Computed values

- Ag2Se3Si [P21/c, no. 14]: DFT (r2SCAN) mean force-constant self-term for Ag 41 N/m, mean force-constant self-term for Si 234 N/m, mean force-constant self-term for Se 126 N/m
- half-Heusler BiRhZr: DFT (r2SCAN) mean force-constant self-term for Zr 160 N/m, mean force-constant self-term for Rh 164 N/m, mean force-constant self-term for Bi 173 N/m
- Ca4CeN4 [C2/m, no. 12]: DFT (r2SCAN) mean force-constant self-term for Ca 125 N/m, mean force-constant self-term for Ce 215 N/m, mean force-constant self-term for N 105 N/m
- cubic sodium tungstate: DFT (r2SCAN) mean force-constant self-term for Na 58 N/m, mean force-constant self-term for W 1056 N/m, mean force-constant self-term for O 272 N/m
- gallium(III) sulfide [Imm2, no. 44]: DFT (r2SCAN) mean force-constant self-term for Ga 184 N/m, mean force-constant self-term for S 154 N/m
- C2LuO6Tl [C2/c, no. 15]: DFT (r2SCAN) mean force-constant self-term for Tl 36 N/m, mean force-constant self-term for Lu 246 N/m, mean force-constant self-term for C 885 N/m, mean force-constant self-term for O 391 N/m
- ordered Sr3SbAs0.5P0.5 [P21/c, no. 14]: r2SCAN+rVV10 mean force-constant self-term for Sr 65 N/m, mean force-constant self-term for Sb 58 N/m, mean force-constant self-term for As 95 N/m, mean force-constant self-term for P 96 N/m
- cesium neodymium tetraphosphate [P21, no. 4]: DFT (r2SCAN) mean force-constant self-term for Cs 26 N/m, mean force-constant self-term for Nd 219 N/m, mean force-constant self-term for P 1041 N/m, mean force-constant self-term for O 387 N/m